First-principles data

| Crystal | Theory | Remark | Static relative permittivity |
|---|---|---|---|
| amorphous Hf71Ti29 oxide | r2SCAN | a learned potential made the glass | 21.422 |
| non-crystalline Si0.65Ca0.35O1.159N0.327 | r2SCAN | a learned potential made the glass | 9.004 |